DD-r2SCANH gives NaGeBiTe3 (space group P3m1) (+2% uniaxial strain along [0001], other dimensions held) a calculated bandgap energy of 1.4 eV.